Simulation summary

compound, space group, method, calculated minimum direct energy gap less the fundamental gap with the dielectric-dependent range-separated hybrid DD-RSH-CAM [eV]
CaAl2P2, #194, DD-RSH-CAM, 1.60
lead carbonate, #198, DD-RSH-CAM with spin-orbit coupling, 0.07
cadmium silicon arsenide, #33, DD-RSH-CAM with spin-orbit coupling, 0.00
Ag3TeSe3Cl, #160, DD-RSH-CAM with spin-orbit coupling, 0.19
TlSiH2Cl, P21/m, DD-RSH-CAM with spin-orbit coupling, 0.08
Ba3SnS4, R3m, DD-RSH-CAM with spin-orbit coupling, 0.04
Pb2IBr2Cl, #26, DD-RSH-CAM with spin-orbit coupling, 0.11
LiCu3S2, #115, DD-RSH-CAM with spin-orbit coupling, 0.00
bismuth(III) arsenate, #141, DD-RSH-CAM with spin-orbit coupling, 0.06
InSiHS, #164, DD-RSH-CAM with spin-orbit coupling, 0.00
Sr3NCl3, #221, DD-RSH-CAM with spin-orbit coupling, 0.00
InSbBr6, #5, DD-RSH-CAM with spin-orbit coupling, 0.44
Cs2CaH4, #139, DD-RSH-CAM with spin-orbit coupling, 0.03
KTl2GaF6, #225, DD-RSH-CAM with spin-orbit coupling, 0.00
K6BiH2Br, Pmn21, DD-RSH-CAM with spin-orbit coupling, 0.00
diindium triselenide, #160, DD-RSH-CAM with spin-orbit coupling, 0.08